Simulation summary

Compound; Space group; Theory; Result; experiment
monoclinic VNbCaO6; #8; r2SCAN meta-GGA; ε_inf 4.45; -
rhombohedral PtK4Te2; #166; r2SCAN meta-GGA; ε_inf 4.03; -
monoclinic NaSbS2; -; r2SCAN meta-GGA; ε_inf 7.35; -
orthorhombic NbAgK2S4; #70; r2SCAN meta-GGA; ε_inf 4.24; -
orthorhombic KNO2; #44; r2SCAN meta-GGA; "ε_inf 2.02; min. optical phonon freq. (Γ point) 94 1/cm; maximum phonon frequency ω_max at Γ (with NAC) 1360 1/cm"; -
orthorhombic TiNaCsO3; #63; r2SCAN meta-GGA; "ε_inf 3.42; min. optical phonon freq. (Γ point) 41 1/cm; maximum phonon frequency ω_max at Γ (with NAC) 847 1/cm; mean infrared-active phonon frequency 185 1/cm; ionic contribution to the static dielectric constant 7.3"; -
orthorhombic Al2Ba3N4; #52; r2SCAN meta-GGA; "ε_inf 5.96; min. optical phonon freq. (Γ point) 27 1/cm; maximum phonon frequency ω_max at Γ (with NAC) 716 1/cm; mean infrared-active phonon frequency 48 1/cm"; -
RbBeNbO4; P21; r2SCAN meta-GGA; "ε_inf 3.04; min. optical phonon freq. (Γ point) 50 1/cm; maximum phonon frequency ω_max at Γ (with NAC) 948 1/cm"; -
orthorhombic ScCuS2; #62; r2SCAN meta-GGA; ε_inf 8.98; -
monoclinic KSbSe2; #15; r2SCAN meta-GGA; ε_inf 6.25; -
monoclinic LaSrBr5; #11; r2SCAN meta-GGA; ε_inf 3.45; -
monoclinic VBe2O3F3; #5; r2SCAN meta-GGA; "ε_inf 2.59; min. optical phonon freq. (Γ point) 34 1/cm; maximum phonon frequency ω_max at Γ (with NAC) 1104 1/cm"; -
NaN3; I4/mcm; r2SCAN meta-GGA; "ε_inf 2.61; lowest optic-mode frequency ω_opt,min 81 1/cm; maximum phonon frequency ω_max at Γ (with NAC) 2207 1/cm; in-phase vibration frequency of Na and its periodic replicas 147 1/cm"; NaN3 (R-3m): electronic permittivity 2.2
trigonal Pb2BaI6; #162; r2SCAN meta-GGA; ε_inf 4.61; -
tetragonal BiCaK; #129; r2SCAN meta-GGA; ε_inf 6.15; -
trigonal MgRa2F6; #164; r2SCAN meta-GGA; "ε_inf 2.49; min. optical phonon freq. (Γ point) 81 1/cm; maximum phonon frequency ω_max at Γ (with NAC) 507 1/cm"; -
trigonal ZrHf2S6; #162; r2SCAN meta-GGA; "ε_inf 7.18; lowest optic-mode frequency ω_opt,min 56 1/cm; maximum phonon frequency ω_max at Γ (with NAC) 333 1/cm; largest principal refractive index 2.94; largest principal value of Z*(Zr) 6.81 e"; -
hexagonal SnAgPm3S7; #173; r2SCAN meta-GGA; "ε_inf 7.11; min. optical phonon freq. (Γ point) 34 1/cm; maximum phonon frequency ω_max at Γ (with NAC) 402 1/cm; mean infrared-active phonon frequency 130 1/cm"; -
rhombohedral TlLiO2; #166; r2SCAN meta-GGA; "ε_inf 5.03; lowest optic-mode frequency ω_opt,min 14 1/cm; maximum phonon frequency ω_max at Γ (with NAC) 507 1/cm; in-phase vibration frequency of Li and its periodic replicas 245 1/cm"; -
tetragonal NbLuO4; #141; r2SCAN meta-GGA; "ε_inf 3.89; min. optical phonon freq. (Γ point) 73 1/cm; maximum phonon frequency ω_max at Γ (with NAC) 917 1/cm"; -
Ga2SnSiS6; P1; r2SCAN meta-GGA; ε_inf 5.82; -
cubic ThU6O44S8; #202; r2SCAN meta-GGA; "ε_inf 2.31; lowest optic-mode frequency ω_opt,min -31 1/cm; maximum phonon frequency ω_max at Γ (with NAC) 1263 1/cm"; -
rhombohedral Nb2KCsO6; #160; r2SCAN meta-GGA; "ε_inf 4.58; min. optical phonon freq. (Γ point) 142 1/cm; maximum phonon frequency ω_max at Γ (with NAC) 856 1/cm; mean infrared-active phonon frequency 311 1/cm"; -
Na2HfF6; P-31m; r2SCAN meta-GGA; "ε_inf 2.00; min. optical phonon freq. (Γ point) 83 1/cm; maximum phonon frequency ω_max at Γ (with NAC) 589 1/cm"; -